Calculated properties

At the r²SCAN level, AuTl₃Bi [C2/m] shows a formation energy of 0.0 eV per atom. At the HSE06 level, HfSnO₄ [P2/c] (temperature: 300) shows a lattice thermal conductivity along c at 300 K by the Boltzmann equation in HSE06 of 18.52 W/(m K). According to r²SCAN, B-ditantalum pentoxide (under biaxial strain of -1.5% in the (001) plane, other dimensions fixed) has a lowest optical phonon at the zone centre (negative if imaginary) of 84.02 cm⁻¹, a mean electronic relative permittivity of 5.160 and a long-wavelength refractive index (mean over directions) of 2.272. In the lab, unstrained Ta2O5 (phase not stated) shows an electronic permittivity of 4.84 (refractive index squared) and a refractive index of 2.28 (at 400 nm). According to r2SCAN+rVV10, Cs₂KUSe₄ [P2/m] has a field gradient Vzz (K) of -1.62 ×10²¹ V/m², a field gradient's asymmetry (K) of 0.83, a quadrupole coupling size (K) of 2.36 MHz and a highest NQR line (K) of 1.31 MHz. At the r2SCAN+rVV10 with HSE06 band edges level, interstitial S in galena (PbS) [Fm-3m] (in the growth that favours it most) (remark: further charges may be stable) shows a formation energy with Fermi level in mid gap of 1.68 eV. At the r²SCAN level, Y₃Rh₂Cu [P3̄m1] shows a plasma frequency of 4.31 eV, a rms Fermi velocity of 5.56 ×10⁵ m/s, a resistivity times mean free path of 15.6 ×10⁻¹⁶ Ω m², a lowest plasma frequency of 4.23 eV, a highest plasma frequency of 4.35 eV and a resistivity times mean free path along best axis of 15.3 ×10⁻¹⁶ Ω m². According to r²SCAN, Mo2Pd4Pt3 [P-1] has a mean Bader charge (Mo) of 1.05 e, a mean Bader charge (Pd) of -0.15 e and a mean Bader charge (Pt) of -0.50 e. At the r2SCAN+U+rVV10 level, PbFeBr₅ [C2/c] shows an electron density of states mass of 13 m_e, an effective density of conduction states at 300 K of 1.2e+21 per cm³, a distance to the next conduction band of its spin of 0.00 eV, a hole mass of 0.68 m_e, a hole density of states mass of 2.1 m_e and an effective density of valence states at 300 K of 7.5e+19 per cm³. At the HSE06, as a correction to r2SCAN+rVV10 level, the (101) surface of Rb3Al2AsSe3 [Pnma] shows a surface ionisation energy by HSE06 of 3.39 eV and a surface electron affinity by HSE06 of 0.82 eV. According to r2SCAN+rVV10, Ba₄N₂Cl [R3̄m] has a computed band gap of 0.0 eV. At the r2SCAN with HSE06 band edges level, interstitial Sc in Sc4In2O9 [P-3c1] (remark: further charges may be stable) shows a zero phonon line (hole capture at charge +2) of 3.79 eV, a relaxation energy (hole capture at charge +2) of 0.84 eV, a mean phonon energy (hole capture at charge +2) of 69 meV, a lower bound on the Huang Rhys factor (hole capture at charge +2) of 12.1, a classical barrier to nonradiative capture (hole capture at charge +2) of 2.59 eV and an emission peak if radiative (hole capture at charge +2) of 2.95 eV. According to HSE06+BSE, Mg₂YSbO₆ [R3] has a binding energy of the lowest direct exciton of 0.988 eV, an energy of the lowest bright exciton of 4.733 eV and a refractive index at 589 nm with excitons of 1.915.